1. AlGaInN3 (space group #156), (0001) biaxial strain, ε = -0.8%: DFT-PBE strain-induced change in total energy 2.048 meV per atom, mean in-plane stress (negative in compression) -2.858 GPa
2. InAl2NAs2 (space group I-4m2), -1% biaxial strain in the (001) plane: PET-OMat-S (machine-learned potential) strain-induced change in total energy 1.290 meV per atom, mean in-plane stress (negative in compression) -1.053 GPa
3. C2N3Nb4V (space group #187), -2.25% strain applied along the [11-20] axis: PET-MAD-S 1.6 (machine-learned potential) strain-induced change in total energy 7.891 meV per atom, uniaxial stress (tension positive) -10.75 GPa
4. tetragonal PtS, (001) biaxial strain, ε = -4.5%: PET-OMat-S (machine-learned potential) strain-induced change in total energy 33.52 meV per atom, mean in-plane stress (negative in compression) -6.439 GPa
5. ZB InP, (001) biaxial strain, ε = +1.5%: GFN1-xTB (tight binding) strain-induced change in total energy 2.838 meV per atom, mean in-plane stress (negative in compression) 1.127 GPa
6. ordered Sc0.5In0.5N (space group #156), +3.6% biaxial (0001) strain at constant perpendicular cell length: DFT-PBEsol strain-induced change in total energy 37.23 meV per atom, mean in-plane stress (negative in compression) 10.70 GPa
7. ordered Cd0.5Hg0.5S (space group #115), [110]–[001] shear strain: +6.75%: PBE+D3(BJ) strain-induced change in total energy 8.258 meV per atom, tangential stress 1.533 GPa
8. B2 CuPd (space group #221), -2% strain applied along the [110] axis: MACE-MPA-0 (machine-learned potential) strain-induced change in total energy 1.447 meV per atom, uniaxial stress (tension positive) -1.512 GPa
9. ordered Ge0.75Si0.25O2 (space group #3), [001]–[010] shear strain: +3%: PET-OMat-S+D3(BJ) (machine-learned potential) strain-induced change in total energy 3.459 meV per atom, tangential stress 4.109 GPa
10. ordered In0.5Al0.5P (space group #115), -1.2% strain applied along the [100] axis: DFT-PBEsol strain-induced change in total energy 1.090 meV per atom, uniaxial stress (tension positive) -1.272 GPa
11. Cd5HgS3Te3 (space group #156), (11-20) biaxial strain, ε = +1%: DFT (r2SCAN) strain-induced change in total energy 0.949 meV per atom, mean in-plane stress (negative in compression) 0.631 GPa
12. rock-salt AsY, (001) biaxial strain, ε = -4.5%: DFT-PBE strain-induced change in total energy 73.03 meV per atom, mean in-plane stress (negative in compression) -11.77 GPa
13. CuAu-ordered GaP0.5As0.5, (001) biaxial strain, ε = +2.25%: DFT (r2SCAN) strain-induced change in total energy 8.905 meV per atom, mean in-plane stress (negative in compression) 2.856 GPa
14. bcc Li, (111) biaxial strain, ε = -1.5%: PET-OMat-S (machine-learned potential) strain-induced change in total energy 0.834 meV per atom, mean in-plane stress (negative in compression) -0.445 GPa
15. LiNbO2 (space group P63/mmc), +1% biaxial strain in the (0001) plane: DFT-PBE strain-induced change in total energy 2.788 meV per atom, mean in-plane stress (negative in compression) 4.968 GPa
16. PdRuCo8 (space group P2/m), -1% biaxial strain in the (010) plane: MACE-MPA-0 (machine-learned potential) strain-induced change in total energy 2.827 meV per atom, mean in-plane stress (negative in compression) -3.901 GPa
17. ordered Si0.5Ge0.5 (space group #187), (0001) biaxial strain, ε = +2.4%: DFT (LDA) strain-induced change in total energy 15.18 meV per atom, mean in-plane stress (negative in compression) 4.702 GPa
18. Au3Na4 (space group #65), +1% biaxial (001) strain at constant perpendicular cell length: MACE-MPA-0 (machine-learned potential) strain-induced change in total energy 0.855 meV per atom, mean in-plane stress (negative in compression) 0.597 GPa
19. Cu (space group Fm-3m), -0.8% biaxial strain in the (001) plane: EAM (force field) strain-induced change in total energy 0.572 meV per atom, mean in-plane stress (negative in compression) -0.985 GPa
20. ordered Li4Si0.5Ge0.5O4 (space group #38), under uniaxial strain of +1% in the [010] direction, other dimensions fixed: rigid-ion Morse (force field) strain-induced change in total energy 0.505 meV per atom, uniaxial stress (tension positive) 1.678 GPa
21. ordered Mg0.25Zn0.75O (space group #121), (100) biaxial strain, ε = +0.75%: DFT-PBE strain-induced change in total energy 0.383 meV per atom, mean in-plane stress (negative in compression) 0.719 GPa
22. V (space group Im-3m), -1% biaxial strain in the (001) plane: PET-MAD-S 1.6 (machine-learned potential) strain-induced change in total energy 1.545 meV per atom, mean in-plane stress (negative in compression) -1.827 GPa
23. zinc-blende AlP, +1.6% biaxial (110) strain at constant perpendicular cell length: DFT-PBEsol strain-induced change in total energy 6.476 meV per atom, mean in-plane stress (negative in compression) 3.142 GPa
24. rutile O2Sn (space group #136), (001) biaxial strain, ε = -0.8%: rigid-ion Morse (force field) strain-induced change in total energy 1.951 meV per atom, mean in-plane stress (negative in compression) -3.326 GPa
25. CoPd (space group #156), +2.4% strain applied along the [0001] axis: PET-OMat-S (machine-learned potential) strain-induced change in total energy 5.466 meV per atom, uniaxial stress (tension positive) 5.424 GPa
26. MgPbS2 (space group #59), +2% strain applied along the [100] axis: DFT-PBEsol strain-induced change in total energy 2.294 meV per atom, uniaxial stress (tension positive) 1.722 GPa
27. Al3Cu2 (space group #164), (0001) biaxial strain, ε = -2%: PET-MAD-S 1.6 (machine-learned potential) strain-induced change in total energy 9.406 meV per atom, mean in-plane stress (negative in compression) -5.274 GPa
28. HfO8Si3 (space group #3), (001) biaxial strain, ε = -0.75%: DFT-PBE strain-induced change in total energy 1.723 meV per atom, mean in-plane stress (negative in compression) -3.949 GPa
29. BGaP2 (space group #156), +2% biaxial (0001) strain at constant perpendicular cell length: DFT-PBEsol strain-induced change in total energy 9.453 meV per atom, mean in-plane stress (negative in compression) 4.994 GPa
30. ε-NTi2 (space group #136), (001) biaxial strain, ε = +1.2%: GFN1-xTB (tight binding) strain-induced change in total energy 3.212 meV per atom, mean in-plane stress (negative in compression) 3.129 GPa
31. MoN2Ti (space group #156), (10-10) biaxial strain, ε = -1.5%: PET-MAD-S 1.6 (machine-learned potential) strain-induced change in total energy 8.413 meV per atom, mean in-plane stress (negative in compression) -8.970 GPa
32. layered CoLiO2, +1.5% biaxial (0001) strain at constant perpendicular cell length: RPBE strain-induced change in total energy 4.542 meV per atom, mean in-plane stress (negative in compression) 5.554 GPa